First-principles data

Cu₂CTe₃ (P2₁/m, monoclinic) by r2SCAN+rVV10 => total magnetic moment per formula unit 0.00 μ_B
Zn₃AlAsTe₃ (R3m, rhombohedral) by r2SCAN+rVV10 => total magnetic moment per formula unit 0.00 μ_B
NdMg₅PdPt₂ (Amm2, orthorhombic) by r2SCAN (remark: 4f moments left out) => total magnetic moment per formula unit 0.00 μ_B
BaMnFeP₂O₈ (R3, rhombohedral) by r2SCAN (remark: not the ground state; doubtful: two programs disagree under PBEsol) => total magnetic moment per formula unit 9.00 μ_B
Li₂UN₂ (P-3m1, trigonal) by PBEsol+SOC (remark: other calculations of this phase find no net moment) => total magnetic moment per formula unit 1.17 μ_B
Rb₂Ge₂Si₂O₇ (R-3m, rhombohedral) by r2SCAN+rVV10 => total magnetic moment per formula unit 0.00 μ_B
Y₂CrO₄ (I4/mmm, tetragonal) by r2SCAN+U => total magnetic moment per formula unit 0.00 μ_B
FeIn₂ (Fmmm, orthorhombic) by LDA (remark: not the ground state) => total magnetic moment per formula unit 0.00 μ_B
LiRuF₆ (P312, trigonal) by r2SCAN+D3(BJ) (remark: another spin order may be lower) => total magnetic moment per formula unit 3.00 μ_B
Ti₂S₃ (C2/m, monoclinic) by r2SCAN => total magnetic moment per formula unit 0.00 μ_B
KBa₂Cr₂F₁₁ (I4/mmm, tetragonal) by r2SCAN+U => total magnetic moment per formula unit 0.00 μ_B
GeSb₂O₆ (P312, trigonal) by r2SCAN+D4 => total magnetic moment per formula unit 0.00 μ_B